Computed values

compound	symmetry	theory	result
rock-salt NdSe	-	PET-OMat-S (machine-learned potential)	unit cell volume 213.9 Å³; number of atoms in the cell 8
HfTe2	R-3m, no. 166	HSE06+D3(BJ)	unit cell volume (hexagonal axes) 262.4 Å³; number of atoms in the cell 9; volume per atom 29.16 Å³
zinc-blende GaAs	-	GGA-PBE	unit cell volume 190.1 Å³; number of formula units Z 4
Nb2MoN3	P-6m2	GGA-PBEsol	unit cell volume 62.41 Å³; number of atoms in the cell 6
NiPt3Al8	Pm-3m, no. 221	HSE	unit cell volume 199.1 Å³; number of formula units Z 1
LaAl5	P6/mmm, no. 191	r²SCAN	unit cell volume 119.9 Å³; number of atoms in the cell 6
RbLiZnBr4	P2_1/m, no. 11	r2SCAN+rVV10	unit cell volume 415.9 Å³; number of formula units Z 2
InBN2	P3m1	rMS-RPBEl	unit cell volume (4 atoms) 42.72 Å³; volume per atom 10.68 Å³